Calculated properties

Within rev-vdW-DF2, Al(NH3)Br3 (No. 160) is found to have a V/N of 20.4 Å3/atom.

Within r2SCAN meta-GGA, PuWO6 (No. 148) is found to have a V/N of 14.5 Å3/atom.